compound  symmetry  functional  result
CsCl-type RuSc  -  HSE06  unit cell volume (2 atoms) 32.40 Å³
PdY  Cmcm, no. 63  PBEsol  unit cell volume 172.9 Å³; number of atoms in the cell 8; volume per atom 21.61 Å³
Hg2PtSr5  Fmmm, no. 69  r²SCAN  unit cell volume 2226 Å³; number of formula units Z 8; volume per atom 34.78 Å³
AuSb2Se  Pmmm, no. 47  r²SCAN  unit cell volume 95.32 Å³; number of formula units Z 1
PdSi  P4/nmm  r²SCAN  unit cell volume 56.98 Å³; number of formula units Z 2; volume per atom 14.25 Å³
zinc zirconate  Pc, no. 7  r²SCAN  unit cell volume (Z = 16) 928.0 Å³; volume per atom 11.60 Å³
yttrium fluoroselenide  P-6m2, no. 187  r²SCAN+D3(BJ)  unit cell volume 54.10 Å³; number of atoms in the cell 3
GaLuF6  R-3, no. 148  r²SCAN  unit cell volume (hexagonal axes, 24 atoms) 347.5 Å³; volume per atom 14.48 Å³
RhIrV3  Cmmm, no. 65  r²SCAN  unit cell volume (Z = 4) 272.0 Å³
Li2PdCl6  P-31m  r²SCAN+rVV10  unit cell volume 176.5 Å³; number of atoms in the cell 9
NbSnBa2O6  P4/mmm, no. 123  AM05  unit cell volume 142.0 Å³; number of atoms in the cell 10
SnTiBa2O6  P4/mmm, no. 123  MACE-MPA-0 (machine-learned potential)  unit cell volume (Z = 1) 138.4 Å³
D019 InTi3  P6_3/mmc, no. 194  PET-OMAD-S (machine-learned potential)  unit cell volume (Z = 2) 139.7 Å³
Ta3BC3  Imm2, no. 44  PET-OMat-S (machine-learned potential)  unit cell volume 149.3 Å³; number of atoms in the cell 14
YCsO2  P6_3/mmc, no. 194  r²SCAN  unit cell volume 148.2 Å³; number of formula units Z 2
Ti3MgN4  Cmmm, no. 65  r²SCAN  unit cell volume 152.6 Å³; number of formula units Z 2
MoNb5N6  P-62m  rev-vdW-DF2  unit cell volume 126.6 Å³; number of atoms in the cell 12
CoCrB2  Pmn2_1, no. 31  PBEsol  unit cell volume 63.21 Å³; number of atoms in the cell 8; volume per atom 7.901 Å³
pyrite-type SiP2  Pa-3  rSCAN  unit cell volume (12 atoms) 186.6 Å³; volume per atom 15.55 Å³
MoMnCo2O6  R3, no. 146  r²SCAN+U  unit cell volume (hexagonal axes) 325.5 Å³; number of atoms in the cell 30
Tl3TeCl  C2/m, no. 12  r²SCAN+rVV10  unit cell volume (Z = 4) 685.1 Å³
Al2InYO6  R32, no. 155  PBE  unit cell volume (hexagonal axes, Z = 3) 310.0 Å³
PdTe2Br6  P-1  r²SCAN+D3(BJ)  unit cell volume 299.4 Å³; number of formula units Z 1
LiTiTe2  P-3m1  LDA  unit cell volume 86.33 Å³; number of atoms in the cell 4